Calculated properties

Within derived from VASP (r2SCAN) and from the RPA on formation and cohesion (on r2SCAN's orbitals), ZnMg2Sc (I4/mmm) is found to have a shift in formation energy E_f on going from DFT to RPA of 0.035 eV per atom.